Simulation summary

LaGe2NbO8 (space group I-4m2) by MACE-MPA-0 (machine-learned potential) => unit cell volume (Z = 2) 314.5 Å³
Rh₈InSb₂ (space group Immm) by r²SCAN => unit-cell volume 352.9 Å³, number of formula units Z 2
LiMgRhSn (space group F-43m) by r2SCAN+rVV10 => unit cell volume 256.3 Å³, number of atoms in the cell 16
strontium carbonate (space group R3m) by r2SCAN+rVV10 => cell volume (hexagonal axes, Z = 3) 187.1 Å³
BaBi₅ (space group C2/m) by vdW-DF3-opt2 => unit-cell volume 410.9 Å³, number of atoms in the cell 12
Na4Ag2Se3 (space group Imm2) by HSE => unit-cell volume 481.9 Å³, number of atoms in the cell 18, volume per atom 26.77 Å³
SrLaZn₂Si₂ (space group C2/c) by GGA-PBEsol => unit-cell volume (Z = 8) 1072 Å³
Zr₄SSe₇ (space group Pm) by PBE+D3(BJ) => unit-cell volume 288.6 Å³, number of formula units Z 1, volume per atom 24.05 Å³